First-principles data

Task: estimate the DFT-LDA result for In2Ti6O (space group P-3m1).
Answer: unit-cell volume 137.1 Å³ and number of formula units Z 1

Q: What does r2SCAN meta-GGA give for RuScLaGe2 (space group I-4m2)?
A: The unit-cell volume (10 atoms) is 203.4 Å³.

Q: What does r2SCAN meta-GGA give for ZnNa4Sb2 (space group R-3m)?
A: The unit-cell volume (hexagonal axes) is 673.7 Å³, the number of formula units Z is 3 and the volume per atom is 32.08 Å³.

Q: What does PET-OMAD-S (machine-learned potential) give for InBAs2 (space group R3m)?
A: The volume of the conventional unit cell (hexagonal axes, Z = 3) is 244.1 Å³ and the volume per atom is 20.35 Å³.

Task: estimate the DFT (PBE) result for ZnBeNb (space group Imma).
Answer: cell volume (Z = 4) 159.8 Å³

Q: What does r2SCAN meta-GGA give for Zr2Ti2Co2In5 (space group P2/m)?
A: The cell volume V is 210.3 Å³, the number of atoms in the cell is 11 and the volume per atom is 19.12 Å³.

Task: estimate the r2SCAN meta-GGA result for Al3NPAs (space group P3m1).
Answer: cell volume V 105.4 Å³ and number of atoms in the cell 6

Task: estimate the HSEsol result for InGeO3 (space group P-31m).
Answer: cell volume (10 atoms) 143.3 Å³